HSE06 run on tetragonal Mg2Pb2SeTe3 (P-4m2) finished: unit cell volume = 301.8 Å³, number of formula units Z = 1, volume per atom = 37.73 Å³
MACE-MPA-0 (machine-learned potential) run on orthorhombic Mo2Si6W (Immm) finished: conventional cell volume = 243.9 Å³, number of atoms in the cell = 18
PET-OMAD-S (machine-learned potential) run on tetragonal BaCu2GaS4 (I-42m) finished: volume of the conventional unit cell = 327.3 Å³, number of atoms in the cell = 16
PBEsol run on rock salt BiSc (Fm-3m) finished: conventional cell volume = 209.8 Å³, number of formula units Z = 4, volume per atom = 26.23 Å³